Simulation summary

## hexagonal Mg3Pd3AgZn2 in P-62m, No. 189
DFT (r2SCAN) results
product of resistivity and electron mean free path along the least favourable axis: 13.3 ×10⁻¹⁶ Ω m²

## hexagonal Zr2NiSb2 in P63/mmc, No. 194
DFT (r2SCAN) results
product of resistivity and electron mean free path along the least favourable axis: 61.7 ×10⁻¹⁶ Ω m²

## orthorhombic ordered Hf0.5Zr0.5Pt in Amm2, No. 38
DFT (r2SCAN) results
product of resistivity and electron mean free path along the least favourable axis: 23.1 ×10⁻¹⁶ Ω m²

## tetragonal Ca2RuPt3Si4 in P-4m2, No. 115
DFT (r2SCAN) results
product of resistivity and electron mean free path along the least favourable axis: 28.8 ×10⁻¹⁶ Ω m²

## monoclinic Ga2Ti7O6 in C2/m, No. 12
DFT (r2SCAN) results
product of resistivity and electron mean free path along the least favourable axis: 92.7 ×10⁻¹⁶ Ω m²

## hexagonal Cr4ZnGeC2 in P-6m2, No. 187
DFT (r2SCAN) results
product of resistivity and electron mean free path along the least favourable axis: 79.5 ×10⁻¹⁶ Ω m²
spin polarisation of the current: 14 %

## trigonal Eu2Co2O2SeS in P3m1, No. 156
DFT (r2SCAN) results
product of resistivity and electron mean free path along the least favourable axis: 188 ×10⁻¹⁶ Ω m²
spin polarisation of the current: 100 %

## monoclinic Sr3Zn3Al in C2/m, No. 12
DFT (r2SCAN) results
product of resistivity and electron mean free path along the least favourable axis: 56.0 ×10⁻¹⁶ Ω m²
spin polarisation of the current: 3 %

## Y2MnRh4P3 in P-4m2
DFT (r2SCAN) results
product of resistivity and electron mean free path along the least favourable axis: 37.8 ×10⁻¹⁶ Ω m²

## orthorhombic Bi3Te4 in Cmmm, No. 65
r2SCAN+rVV10 results
product of resistivity and electron mean free path along the least favourable axis: 19.8 ×10⁻¹⁶ Ω m²

## La3In2Sn in P-3m1
DFT (r2SCAN) results
product of resistivity and electron mean free path along the least favourable axis: 31.4 ×10⁻¹⁶ Ω m²

## orthorhombic Y2AgGa3 in Fmmm, No. 69
DFT (r2SCAN) results
product of resistivity and electron mean free path along the least favourable axis: 21.2 ×10⁻¹⁶ Ω m²